| Formula | Symmetry | System | Theory | Remark | Result |
|---|---|---|---|---|---|
| ordered Hf0.5Zr0.5S3 | Pm, monoclinic | hole-type charge carriers | HSE06 + SOC | - | maximum PF/τ at 300 K 16 ×10¹⁰ W/(m K² s); maximum PF/τ at 600 K 34 ×10¹⁰ W/(m K² s); maximum PF/τ at 900 K 53 ×10¹⁰ W/(m K² s) |
| Hf3ZrO8 | P-1 | holes | r²SCAN + SOC | - | maximum PF/τ at 300 K 15 ×10¹⁰ W/(m K² s); maximum PF/τ at 600 K 30 ×10¹⁰ W/(m K² s); maximum PF/τ at 900 K 40 ×10¹⁰ W/(m K² s) |
| YZrF7 | P21 | holes | r²SCAN + SOC | The holes are so heavy that they may hop rather than move in bands, which the calculation assumes | maximum PF/τ at 300 K 3.4 ×10¹⁰ W/(m K² s); maximum PF/τ at 600 K 3.1 ×10¹⁰ W/(m K² s); maximum PF/τ at 900 K 3.5 ×10¹⁰ W/(m K² s) |
| Ag2BaSiSe2S2 | C2, monoclinic | conduction-band electrons | HSE06 + SOC | - | maximum PF/τ at 300 K 2.8 ×10¹⁰ W/(m K² s); maximum PF/τ at 600 K 9.5 ×10¹⁰ W/(m K² s); maximum PF/τ at 900 K 18 ×10¹⁰ W/(m K² s) |
| HgCdSe2 | Cm | holes | HSE06 + SOC | - | maximum power factor per unit relaxation time (PF/τ) for Seebeck magnitudes ≥ 100 μV/K at 300 K 5.9 ×10¹⁰ W/(m K² s); maximum power factor per unit relaxation time (PF/τ) for Seebeck magnitudes ≥ 100 μV/K at 600 K 23 ×10¹⁰ W/(m K² s) |
| Bi2TbLi3 | P-3m1, trigonal | conduction-band electrons | HSE06 | - | maximum PF/τ at 300 K 14 ×10¹⁰ W/(m K² s); maximum PF/τ at 600 K 46 ×10¹⁰ W/(m K² s); maximum PF/τ at 900 K 83 ×10¹⁰ W/(m K² s) |
| ZrP2O6F2 | P-3m1, trigonal | hole-type charge carriers | r²SCAN + SOC | - | maximum PF/τ at 300 K 9.4 ×10¹⁰ W/(m K² s); maximum PF/τ at 600 K 17 ×10¹⁰ W/(m K² s); maximum PF/τ at 900 K 21 ×10¹⁰ W/(m K² s) |
| MoAl2O6 | P42/mnm, tetragonal | hole-type charge carriers | HSE06 + SOC | - | maximum PF/τ at 300 K 5.5 ×10¹⁰ W/(m K² s); maximum PF/τ at 600 K 15 ×10¹⁰ W/(m K² s); maximum PF/τ at 900 K 25 ×10¹⁰ W/(m K² s) |
| Ag3PF8 | C222, orthorhombic | conduction-band electrons | HSE06 + SOC | - | maximum PF/τ at 300 K 3.7 ×10¹⁰ W/(m K² s); maximum PF/τ at 600 K 10 ×10¹⁰ W/(m K² s); maximum PF/τ at 900 K 17 ×10¹⁰ W/(m K² s) |
| chalcopyrite AlCuS2 | I-42d, tetragonal | hole-type charge carriers | HSE06 + SOC | - | maximum PF/τ at 300 K 15 ×10¹⁰ W/(m K² s); maximum PF/τ at 600 K 44 ×10¹⁰ W/(m K² s); maximum PF/τ at 900 K 63 ×10¹⁰ W/(m K² s) |
| Sr3In(BO3)3 | R-3 | holes | HSE06 + SOC | The holes are so heavy that they may hop rather than move in bands, which the calculation assumes | maximum PF/τ at 300 K 9.2 ×10¹⁰ W/(m K² s); maximum PF/τ at 600 K 8.9 ×10¹⁰ W/(m K² s); maximum PF/τ at 900 K 7.9 ×10¹⁰ W/(m K² s) |
| Hf3CeO8 | P1, triclinic | hole-type charge carriers | r²SCAN + SOC | - | maximum PF/τ at 300 K 10 ×10¹⁰ W/(m K² s); maximum PF/τ at 600 K 23 ×10¹⁰ W/(m K² s); maximum PF/τ at 900 K 28 ×10¹⁰ W/(m K² s) |
| SnGaBa2As | P21/m, monoclinic | hole-type charge carriers | r²SCAN + SOC | The undoped crystal's own electrons and holes change the coefficient by 10 μV/K or more up to 10¹⁹ per cm³ at 300 K, up to 10²⁰ at 600 K and up to 10²⁰ at 900 K, and the second set's often at heavier doping and lower temperature too. Those values hang on the gap, and on giving electrons and holes the same relaxation time. r2SCAN usually makes a gap too narrow. HSE06 gives these bands a gap of 0.22 eV | maximum power factor per unit relaxation time (PF/τ) for Seebeck magnitudes ≥ 100 μV/K at 300 K 4.1 ×10¹⁰ W/(m K² s) |
| Ba2Mg3H10 | C2/m | holes | r²SCAN + SOC | - | maximum PF/τ at 300 K 13 ×10¹⁰ W/(m K² s); maximum PF/τ at 600 K 24 ×10¹⁰ W/(m K² s); maximum PF/τ at 900 K 28 ×10¹⁰ W/(m K² s) |
| AgIO4 | I41/a, tetragonal | hole-type charge carriers | r²SCAN + SOC | The undoped crystal's own electrons and holes change the coefficient by 10 μV/K or more up to 10¹⁸ per cm³ at 300 K, up to 10²⁰ at 600 K and up to 10²¹ at 900 K, and the second set's often at heavier doping and lower temperature too. Those values, of which some even have their sign reversed, hang on the gap, and on giving electrons and holes the same relaxation time. r2SCAN usually makes a gap too narrow. HSE06 gives these bands a gap of 1.62 eV; The holes are so heavy that they may hop rather than move in bands, which the calculation assumes | maximum PF/τ at 300 K 12 ×10¹⁰ W/(m K² s); maximum PF/τ at 600 K 12 ×10¹⁰ W/(m K² s); maximum PF/τ at 900 K 9.7 ×10¹⁰ W/(m K² s) |
| Al2CuAgTe4 | I-42m, tetragonal | hole-type charge carriers | r²SCAN + SOC | The undoped crystal's own electrons and holes change the coefficient by 10 μV/K or more up to 10¹⁸ per cm³ at 900 K, and the second set's often at heavier doping and lower temperature too. Those values hang on the gap, and on giving electrons and holes the same relaxation time. r2SCAN usually makes a gap too narrow. HSE06 gives these bands a gap of 1.30 eV | maximum PF/τ at 300 K 6.5 ×10¹⁰ W/(m K² s); maximum PF/τ at 600 K 26 ×10¹⁰ W/(m K² s); maximum PF/τ at 900 K 49 ×10¹⁰ W/(m K² s) |